Computed values

* LiI (P63mc): r2SCAN+rVV10 cell volume V (Z = 2) 128.3 Å³
* Rb2HoPuTe4 (P2/m): r2SCAN+rVV10 cell volume V 299.5 Å³, number of atoms in the cell 8
* As₃O₃Br₃ (P31m): r2SCAN+D4 cell volume V 246.3 Å³, number of atoms in the cell 9
* CeMnGe (P4/nmm): GGA-PBE cell volume V (6 atoms) 123.1 Å³
* Rh₂Ge₃Te₃ (R3̄): r2SCAN+rVV10 cell volume V (hexagonal axes, Z = 6) 1081 Å³, volume per atom 22.52 Å³
* ordered TiS₀.₄Se₁.₆ (P3̄m1): PBE+D3(BJ) cell volume V (15 atoms) 299.1 Å³
* CdHg₃ZnTe₅ (R3m): Stillinger-Weber (force field) cell volume V (hexagonal axes) 977.1 Å³, number of formula units Z 3
* Hf3ZrC2S2 (P3m1): GGA-PBEsol cell volume V 116.9 Å³, number of formula units Z 1
* SrAlPd₂Ga (I4̄m2): rVV10 cell volume V (10 atoms) 210.3 Å³
* β-LiPb: r²SCAN cell volume V (Z = 1) 44.38 Å³
* Eu₃Ag₂ (P4/mbm): r²SCAN cell volume V (10 atoms) 307.2 Å³
* K₂CuSb (Cmcm): r²SCAN cell volume V 519.7 Å³, number of atoms in the cell 16
* Cs₂Au₂Br₅F (Fmm2): PET-MAD-S 1.6 (machine-learned potential) cell volume V (40 atoms) 1314 Å³
* TiCuAl (P6̄m2): r²SCAN cell volume V (Z = 1) 43.94 Å³
* Sc3Pb7 (Cmmm): PET-OMat-S (machine-learned potential) cell volume V 546.2 Å³, number of formula units Z 2, volume per atom 27.31 Å³
* PtPd2 (Cmcm): r2SCAN-L cell volume V (12 atoms) 184.5 Å³
* ZrSeS (P2/m): r2SCAN+rVV10 cell volume V (6 atoms) 146.1 Å³
* KNaLiP₇ (P2₁2₁2₁): r²SCAN cell volume V (Z = 4) 975.2 Å³
* LiSrCaGe₃ (Fmmm): r²SCAN cell volume V 1134 Å³, number of formula units Z 8
* K₄Nb₂S₁₁ (Pca2₁): r2SCAN+rVV10 cell volume V (68 atoms) 1731 Å³
* Pt₂CuZn (Cmmm): HSE cell volume V 111.4 Å³, number of atoms in the cell 8
* Gd2Mo2O7 (Fd-3m): GGA-PBEsol cell volume V (88 atoms) 1090 Å³
* ilmenite zinc tin trioxide: PET-MAD-S 1.6 (machine-learned potential) cell volume V (hexagonal axes) 342.0 Å³, number of formula units Z 6, volume per atom 11.40 Å³
* S₃O₃F₈ (P1): r2SCAN+D4 cell volume V (Z = 1) 196.7 Å³
* ZrSnHf₄O₁₂ (I222): SevenNet-l3i5 (machine-learned potential) cell volume V (Z = 2) 907.0 Å³
* Li₂Be₃Si (P312): r²SCAN cell volume V (Z = 3) 236.7 Å³
* Pb₆Te₃Se₂S (Pmm2): PET-OMat-S (machine-learned potential) cell volume V 389.2 Å³, number of formula units Z 1
* Ga₅N₂PAs₂ (R3m): HSEsol cell volume V (hexagonal axes) 511.3 Å³, number of atoms in the cell 30
* W₂Ta₂S₇Se (P3m1): r2SCAN+D3(BJ) cell volume V 228.1 Å³, number of formula units Z 1
* AgNb₃F₁₈ (R3̄): r2SCAN+rVV10 cell volume V (hexagonal axes, Z = 6) 1774 Å³
* SrAg₂F₄ (P4/mmm): r2SCAN+rVV10 cell volume V (Z = 4) 402.6 Å³
* RbKCl (P4/nmm): r2SCAN+rVV10 cell volume V (Z = 2) 281.8 Å³